Compound, Symmetry, System, Method, Remark, Result
monoclinic Au1 Ca2 Ga1, P2_1/m, -, r2SCAN, -, product of resistivity and electron mean free path along the least favourable axis 39.2 ×10⁻¹⁶ Ω m²
Os (0001) on an YF3 (111) (β-YF3 type) substrate, -, -, r²SCAN+rVV10, this method failed a lab check: a work of adhesion's change between two substrates, W_sep 0.70 J/m2; metal–substrate work of adhesion Wa (not exceeding 2σ_metal) 0.70 J/m2; contact angle 144 °
monoclinic Ag1 O6 V1 W1, Cc, -, r2SCAN, -, optical dielectric constant calculated with r2SCAN 5.20
orthorhombic Dy2 Se3, Pnma, -, r2SCAN, -, optical permittivity ε_opt 8.53; lattice contribution to the permittivity ε_latt 9.67; real part of the refractive index 2.92; optical anisotropy Δn 0.105; reflectance in the transparent region below the gap 0.240; electronic polarisability 20.8 Å³ per formula unit
Li4(OH)3Br, P21/m, -, r2SCAN, -, principal EFG component Vzz at the Br site 2.97 ×10²¹ V/m²; asymmetry parameter of the electric field gradient at Br 0.18; magnitude of the Br quadrupole coupling constant 22.2 MHz; highest NQR transition frequency for Br 11.1 MHz
Sr2Si3Al, P-6m2, -, r2SCAN, -, "Drude ħω_p (rms average over x, y and z) 4.635 eV; in-plane Drude plasma frequency 5.341 eV; ωp ∥ c 2.718 eV; mean ρ0 × λ over crystal directions 16.59 10⁻¹⁶ Ω m²; in-plane ρ0 × λ (⊥ c) 12.82 10⁻¹⁶ Ω m²; c-axis resistivity–mean free path product 40.27 10⁻¹⁶ Ω m²"
tetragonal Ge2 Hg1 Mg1 P4, I-4, -, PET-OMAD-S (machine-learned potential), -, K0 71 GPa
amorphous Si57Al43 oxide, -, -, r²SCAN+rVV10, a learned potential made the glass, minimum thermal conductivity at room temperature (Cahill-Pohl model) 1.1 W m-1 K-1; Cahill–Pohl κ_min(T → ∞) 1.4 W m-1 K-1; longitudinal acoustic velocity 6.37 km/s; shear wave speed 3.68 km/s
monoclinic Br5 Mg1 Mn1 Rb1, C2/c, -, r²SCAN+U+rVV10, -, effective mass of electrons 0.59 m_0
monoclinic Ba2 Ca1 La1 Se4, P2/m, -, r²SCAN+rVV10, -, product of resistivity and electron mean free path along the least favourable axis 38.7 ×10⁻¹⁶ Ω m²
hexagonal Cd1 Mo3 O12 Th1, P6_3/m, -, r2SCAN, without LO-TO splitting, highest optical phonon frequency at Γ 983 cm-1
tetragonal Mo1 Pt4, I4/m, "biaxial ε∥ = +1%, (001) plane", WC, -, D(E) averaged from about 0.2 eV below to about 0.2 eV above EF 0.929 states/eV per atom